{"formula": "tetragonal SrRhGa6", "sg": "P4/mmm", "xc": "r2SCAN meta-GGA", "width of the photon-energy range with hyperbolic dispersion [eV]": 0.00, "mean imaginary part of the interband dielectric function from 800 to 2500 nm": 41}
{"formula": "tetragonal Sc4RhGa3", "sg": "P4/mmm", "xc": "r2SCAN meta-GGA", "width of the photon-energy range with hyperbolic dispersion [eV]": 0.00, "mean imaginary part of the interband dielectric function from 800 to 2500 nm": 30}
{"formula": "Mg8Pd2Sn", "sg": "Imm2", "xc": "r2SCAN meta-GGA", "width of the photon-energy range with hyperbolic dispersion [eV]": 0.00, "mean imaginary part of the interband dielectric function from 800 to 2500 nm": 47}
{"formula": "YZnGa3", "sg": "C2", "xc": "r2SCAN meta-GGA", "width of the photon-energy range with hyperbolic dispersion [eV]": 0.00, "mean imaginary part of the interband dielectric function from 800 to 2500 nm": 48}
{"formula": "orthorhombic La3Pd4Ge2Si2", "sg": "Immm", "xc": "r2SCAN meta-GGA", "width of the photon-energy range with hyperbolic dispersion [eV]": 0.00, "mean imaginary part of the interband dielectric function from 800 to 2500 nm": 33}
{"formula": "B11 TiAg", "sg": "P4/nmm", "xc": "r2SCAN meta-GGA", "width of the photon-energy range with hyperbolic dispersion [eV]": 0.00, "mean imaginary part of the interband dielectric function from 800 to 2500 nm": 29}
{"formula": "rutile tantalum dioxide", "sg": "P42/mnm", "xc": "r2SCAN meta-GGA", "width of the photon-energy range with hyperbolic dispersion [eV]": 1.93, "mean imaginary part of the interband dielectric function from 800 to 2500 nm": 0.85}
{"formula": "PdPt7Si2", "sg": "I4/mmm", "xc": "r2SCAN meta-GGA", "width of the photon-energy range with hyperbolic dispersion [eV]": 0.00, "mean imaginary part of the interband dielectric function from 800 to 2500 nm": 45}
{"formula": "tetragonal TiNbGe", "sg": "I4/mmm", "xc": "r2SCAN meta-GGA", "width of the photon-energy range with hyperbolic dispersion [eV]": 0.00, "mean imaginary part of the interband dielectric function from 800 to 2500 nm": 42}
{"formula": "orthorhombic AgAuZn14", "sg": "Amm2", "xc": "r2SCAN meta-GGA", "width of the photon-energy range with hyperbolic dispersion [eV]": 0.00, "mean imaginary part of the interband dielectric function from 800 to 2500 nm": 61}
{"formula": "tetragonal Sc2Cu2Ag", "sg": "P4/mbm", "xc": "r2SCAN meta-GGA", "width of the photon-energy range with hyperbolic dispersion [eV]": 0.00, "mean imaginary part of the interband dielectric function from 800 to 2500 nm": 38}
{"formula": "orthorhombic Ni2TeSe", "sg": "Amm2", "xc": "r2SCAN meta-GGA", "width of the photon-energy range with hyperbolic dispersion [eV]": 0.00, "mean imaginary part of the interband dielectric function from 800 to 2500 nm": 40}
{"formula": "orthorhombic ScNb5", "sg": "Cmmm", "xc": "r2SCAN meta-GGA", "width of the photon-energy range with hyperbolic dispersion [eV]": 0.00, "mean imaginary part of the interband dielectric function from 800 to 2500 nm": 63}
{"formula": "orthorhombic Mg2CuIn", "sg": "Amm2", "xc": "r2SCAN meta-GGA", "width of the photon-energy range with hyperbolic dispersion [eV]": 0.00, "mean imaginary part of the interband dielectric function from 800 to 2500 nm": 31}
{"formula": "Ca4LaIn5", "sg": "P4/mmm", "xc": "r2SCAN meta-GGA", "width of the photon-energy range with hyperbolic dispersion [eV]": 0.00, "mean imaginary part of the interband dielectric function from 800 to 2500 nm": 24}
{"formula": "tetragonal FeCoRh6", "sg": "P4/mmm", "xc": "r2SCAN meta-GGA", "width of the photon-energy range with hyperbolic dispersion [eV]": 0.00, "mean imaginary part of the interband dielectric function from 800 to 2500 nm": 79}